orthorhombic MgZn$_2$Hg$_2$Te$_5$ in Imm2 | TM | calculated VBM–CBM gap 0.7 eV
tetragonal CuFeAlO$_4$ in P4$_1$22, at 600 kelvin | r2SCAN+U | lattice contribution to the thermal conductivity parallel to a 2.3 W/m-K | b-direction phonon thermal conductivity k$_{ph}$ 2.3 W/m-K | κ$_L$,c 2.4 W/m-K
orthorhombic Cu$_2$SnTe$_3$(010) slab in Imm2, Te-terminated, with Cu beneath | r2SCAN+rVV10 | outward relaxation of surface Te atoms relative to the slab center 0.10 angstrom
cubic Ca$_3$Ag$_8$ in Im$\bar{3}$m | DFT (r2SCAN) | modulus of rigidity 20.3 GPa | Young's modulus 54.4 GPa | negative ratio of transverse to axial strain 0.34 | theoretical density 6.69 g/cm3 | bulk modulus −V(∂P/∂V) 56.1 GPa | universal anisotropy factor A$_U$ 0.34